First-principles data

[r2SCAN] Ba-Au-In compound BaAuIn3 in I4mm, +2% isotropic strain within the (110) plane: length of lattice vector a = 4.817 Å, cell length c = 12.29 Å, crystallographic density Dx = 7.911 g/cm³, avg. NN distance rNN = 2.973 Å, shortest Ba–X distance (X in the first shell) = 3.602 Å, longest Ba bond length in the first coordination shell = 3.995 Å
[r2SCAN] calcium palladium gallium antimonide (Ca2Pd4GaSb3) in P-4m2: R at λ = 450 nm = 28 %, R at λ = 550 nm = 57 %, R at λ = 633 nm = 63 %, R at λ = 650 nm = 64 %
[r2SCAN] LiMn3Te4 in Pm-3m: crystallographic density Dx = 5.85 g/cm³, signed distance to the hull of all other phases (positive above) = 88 meV/atom, cohesive energy (E_coh) = 3.13 eV per atom, electronic DOS g(EF) = 0.22 per eV per atom
[r2SCAN] Nd4N2S3 in C2/m (remark: 4f levels left out): E_hull = 0.0 meV/atom, crystallographic density Dx = 5.40 g/cm³
[HSE06] cesium plutonium oxide (Cs2PuO4) in I4/mmm: calculated band gap = 2.53 eV
[r²SCAN+rVV10] Ag2HgSiSe3S in Cm: occupied Se 4p band centre relative to the VBM = -3.03 eV, S 3p orbital occupancy per atom = 4.8, occupied S 3p band centre relative to the VBM = -3.34 eV
[r²SCAN shifted to the HSE06 gap] Ta9O21(PO4) in I-4: direct absorption onset at α = 1 μm⁻¹ = 4.79 eV, calculated onset–gap separation (E_onset − E_gap) = 0.44 eV, direct absorption onset at α = 10 μm⁻¹ = 5.26 eV, α_direct at λ = 589 nm = 0.00 per μm, ideal solar conversion efficiency of a 0.5 micron thick PV cell without phonon-assisted absorption = 0.0 %
[HSE06] Ti-Ru-Zn compound Ti2RuZn in P4/mmm, +2% [001] uniaxial strain: wavenumber of the lowest-lying optical phonon at the Brillouin zone centre (negative if imaginary) = 152.8 cm^-1
[r²SCAN shifted to the HSE06 gap] calcium zinc zirconium nitride (CaZnZr2N4) in Cmcm: refractive index at 589 nm for light polarized along a = 3.32, refractive index n along [010] at λ = 589 nm = 3.26, refractive index for 589 nm light polarised parallel to the c-axis = 2.89
[r2SCAN] calcium magnesium fluoride (CaMg2F6) in C2/m, 300 K: 50% quantile of the κL-weighted phonon frequency distribution = 68 cm^-1, 90% quantile of the κL-weighted phonon frequency distribution = 282 cm^-1
[MS-PBEl] Sc-Ru-Al compound Sc5RuAl4 in P4/mmm (remark: doubtful: it includes the strain energy of another functional's geometry): formation energy = -0.50 eV per atom
[PET-MAD-S 1.6 (machine-learned potential)] AgIn2PSe2 in I-4m2, -0.5% isotropic strain within the (001) plane (remark: without LO-TO splitting): ω_max(Γ) = 312 cm^-1
[WC] Ti-Co compound TiCo in Pm-3m, -3.6% [111] uniaxial strain (remark: doubtful): magnetic moment per atom = 0.34 Bohr magnetons per atom
[r²SCAN+SOC] indium monosulfide in P6_3/mmc: undoped conductivity σ along lattice vector a divided by scattering time τ at 900 K = 0.0013 ×10¹⁸ per Ω m s, c-axis electrical conductivity per relaxation time σ/τ of the undoped material at 900 K = 0.0026 ×10¹⁸ per Ω m s
[LDA] scandium yttrium gallium nitride (ScY6GaN8) in P3m1, in the ScIn6GaN8 lattice: reciprocal of the direction-averaged inverse hole effective mass = 2.427 m₀
[r2SCAN] potassium europium niobium oxide (K2EuNb5O15) in Pbam: effective valence band density of states (300 K) = 4.9e+20 per cm³, valence-band separation Ev1 − Ev2 within the VBM spin channel = 0.00 eV, ΔE to VB top of opposite spin = 0.16 eV